DFT results

| Formula | Symmetry | Functional | Remark | Result |
|---|---|---|---|---|
| Hf8Ti | P6/mmm | PBEsol | - | cell volume V (9 atoms) 187.4 Å³; volume per atom 20.82 Å³ |
| CuIrB | Fdd2 | r2SCAN | - | cell volume V 561.1 Å³; number of formula units Z 16 |
| NiGe2 | Cmce | r2SCAN | - | cell volume V (24 atoms) 355.4 Å³ |
| calomel (HgCl) | - | vdW-DF-cx | - | cell volume V (8 atoms) 216.6 Å³ |
| V2SrO6 | C2/c | r2SCAN | - | cell volume V (36 atoms) 639.2 Å³ |
| AgLaBaS2Se | Cmcm | HSE06 | - | cell volume V 669.1 Å³; number of formula units Z 4 |
| Al4NiTiRu2 | P4mm | HSE06 | - | cell volume V (8 atoms) 108.7 Å³ |
| AlIn | C2/m | WC | - | cell volume V 86.06 Å³; number of formula units Z 2; volume per atom 21.52 Å³ |
| Pt4Au2Ag3 | C2/m | HSE06 | - | cell volume V (18 atoms) 294.3 Å³ |
| CrBi2SbS6 | P2_1/m | r2SCAN+rVV10 | - | cell volume V 448.0 Å³; number of formula units Z 2 |
| Nb4S5Se3 | Cm | r2SCAN+D3(BJ) | - | cell volume V 496.1 Å³; number of formula units Z 2 |
| Nb3S2 | I4/mmm | rVV10 | - | cell volume V (10 atoms) 182.1 Å³ |
| Li4AlZrSi2O12P | Cc | r2SCAN | - | cell volume V 930.7 Å³; number of formula units Z 4 |
| KLi3PbO4 | P-1 | r2SCAN | - | cell volume V 221.2 Å³; number of formula units Z 2 |
| Y2Sc4C3Bi3 | C2/c | r2SCAN | - | cell volume V 966.2 Å³; number of formula units Z 4; volume per atom 20.13 Å³ |
| Sn2Cd3SeTe4 | I4/mmm | r2SCAN | - | cell volume V (20 atoms) 575.8 Å³ |
| GaCr2C MAX phase | P6_3/mmc | MACE-MPA-0 (machine-learned potential) | - | cell volume V (Z = 2) 89.74 Å³ |
| ReKF6 | Fm-3m | r2SCAN | - | cell volume V 737.4 Å³; number of formula units Z 4; volume per atom 23.05 Å³ |
| ScZr3Cu4 | P4/mmm | r2SCAN | - | cell volume V 137.5 Å³; number of formula units Z 1; volume per atom 17.19 Å³ |
| SrO | P4/nmm | rigid-ion Morse (force field) | doubtful: it relaxed to a cell whose proportions differ from the given one's by over 8% | cell volume V 59.53 Å³; number of atoms in the cell 4 |
| W3Ta4Ti | Pmmm | r2SCAN | - | cell volume V (8 atoms) 135.7 Å³; volume per atom 16.96 Å³ |
| LaLuB2O6 | R-3 | r2SCAN | - | cell volume V (hexagonal axes, Z = 3) 376.2 Å³; volume per atom 12.54 Å³ |
| laurite (RuS2) | - | PBE | - | cell volume V (12 atoms) 180.4 Å³ |
| chalcopyrite AgGaS2 | I-42d | PET-MAD-S 1.6 (machine-learned potential) | - | cell volume V 344.7 Å³; number of atoms in the cell 16 |
| Cd2RbAsSe | I-4m2 | r2SCAN+D3(BJ) | - | cell volume V 332.7 Å³; number of formula units Z 2; volume per atom 33.27 Å³ |
| hcp Zn | P63/mmc | vdW-DF-cx | - | cell volume V 27.58 Å³; number of atoms in the cell 2 |
| orthorhombic tridymite (SiO2) | C2221 | PBE | - | cell volume V (24 atoms) 375.6 Å³ |
| B2 ZnSc | - | r2SCAN+rVV10 | - | cell volume V 36.60 Å³; number of formula units Z 1 |
| SiGe | P6_3mc | GFN1-xTB (tight binding) | - | cell volume V 370.3 Å³; number of formula units Z 8 |
| BaPtH6 | R-3m | r2SCAN | - | cell volume V (hexagonal axes) 290.9 Å³; number of atoms in the cell 24 |
| MgZn3Te4 | Pm | r2SCAN | - | cell volume V 239.0 Å³; number of atoms in the cell 8 |
| MoNb | Imma | PET-MAD-S 1.6 (machine-learned potential) | - | cell volume V (8 atoms) 135.4 Å³ |